First-principles data

formula, symmetry, functional, remark, result
Cs₂PuI₂Cl₄, C2/m, r²SCAN+rVV10, -, energy above hull 21 meV/atom; cohesive energy 3.54 eV/atom; density 4.52 g/cm³; formation energy with spin-orbit coupling -2.061 eV/atom
BaEuSiS₄, P2₁/m, r²SCAN+rVV10, -, energy above hull 0.0 meV/atom; cohesive energy 4.98 eV/atom; density 4.24 g/cm³
TlCrPa₂O₈, Cmmm, r²SCAN, -, energy above hull 144 meV/atom; cohesive energy 6.24 eV/atom; density 8.55 g/cm³; formation energy with spin-orbit coupling -2.834 eV/atom
Na4HF3, Pm-3m, r²SCAN, -, energy above hull 5 meV/atom; cohesive energy 3.44 eV/atom; density 2.51 g/cm³
Cs₂CeSnSe₄, P2/m, r²SCAN+rVV10, -, energy above hull 72 meV/atom; cohesive energy 3.94 eV/atom; density 5.20 g/cm³; formation energy with spin-orbit coupling -1.421 eV/atom
CsTlCoCl4, P21/m, r²SCAN+U+rVV10, -, energy above hull 13 meV/atom; density 4.30 g/cm³; formation energy with spin-orbit coupling -1.446 eV/atom
Sr2RhF7, P21/c, r²SCAN, -, energy above hull 0.0 meV/atom; cohesive energy 4.81 eV/atom; density 4.92 g/cm³
KLiAgBr₃, P2₁/m, r²SCAN+rVV10, -, energy above hull 28 meV/atom; cohesive energy 3.05 eV/atom; density 4.02 g/cm³
C4H10K2O12P4Zn2, P-1, r²SCAN+rVV10, -, energy above hull 26 meV/atom; cohesive energy 4.60 eV/atom; density 2.61 g/cm³
Rb₃KAu₂Sb₂, Pm, r²SCAN+rVV10, -, energy above hull 3 meV/atom; cohesive energy 2.65 eV/atom; density 5.43 g/cm³; formation energy with spin-orbit coupling -0.568 eV/atom
Cu(C₄H₄N₂)(SCN), P2₁, r²SCAN+rVV10, -, energy above hull 309 meV/atom; cohesive energy 4.85 eV/atom; density 2.14 g/cm³
C₁₅H₁₅NO, P2₁, r²SCAN+rVV10, -, energy above hull 196 meV/atom; cohesive energy 5.00 eV/atom; density 1.29 g/cm³
Li₄PmHo₃Se₈, R3̄m, r²SCAN, -, energy above hull 3 meV/atom; density 5.79 g/cm³
NaSrSb, P-62m, r²SCAN+rVV10, -, energy above hull 0.0 meV/atom; cohesive energy 2.99 eV/atom; density 4.09 g/cm³; formation energy with spin-orbit coupling -1.029 eV/atom
Rb2GdTmS4, P-3m1, r²SCAN+rVV10, 4f levels left out, energy above hull 3 meV/atom; density 4.85 g/cm³; net moment without the 4f moments of Tm 0.00 μB per formula unit
LiBaBiS₃, Pnma, r²SCAN, -, energy above hull 0.0 meV/atom; cohesive energy 3.87 eV/atom; density 5.03 g/cm³; formation energy with spin-orbit coupling -1.346 eV/atom